According to r2SCAN, MgNbF6 (P4/m) (remark: the magnetic order is undecided) has a net moment of 1.00 μB/formula unit.

At the r2SCAN level, TbNiZn (Pnma, orthorhombic) (remark: 4f moments left out) shows a net moment of 0.00 μB/formula unit.

According to r2SCAN, Au4GeAs7 (P1, triclinic) has a net moment of 0.00 μB/formula unit.

According to r2SCAN+U, BeNiAl4O8 (R-3m, rhombohedral) has a net moment of 0.00 μB/formula unit.

According to r2SCANh, HgZr2O4F2 (C2/m, monoclinic) has a net moment of 0.00 μB/formula unit.

According to r2SCAN+D4, Cd3SbSe4I (P63mc, hexagonal) has a net moment of 0.00 μB/formula unit.

At the r2SCAN level, MnRu5Al6 (Immm) shows a net moment of 0.00 μB/formula unit.

At the HSE06 level, KPt2S3 (R-3m, rhombohedral) shows a net moment of 0.00 μB/formula unit.

According to r2SCAN, Nb3Ni3C (Fd-3m, cubic) has a net moment of 1.28 μB/formula unit.

According to r2SCAN+rVV10, Rb2CuTaTe4 (Fddd, orthorhombic) has a net moment of 0.00 μB/formula unit.

According to r2SCAN, ZrNiZn4 (Pmma, orthorhombic) has a net moment of 0.00 μB/formula unit.

According to r2SCAN, RuBeAl2 (Fm-3m) has a net moment of 0.00 μB/formula unit.

According to LDA, TiCrSb2 (P-3m1) (remark: another spin order may be lower) has a net moment of 1.87 μB/formula unit.

At the r2SCAN+U level, MnRhGeO6 (P42nm) shows a net moment of 2.00 μB/formula unit.

At the LDA level, CoPt2NiV4 (Pm) shows a net moment of 0.00 μB/formula unit.

According to r2SCAN, TiPd5Hg2 (P4/mmm, tetragonal) has a net moment of 0.00 μB/formula unit.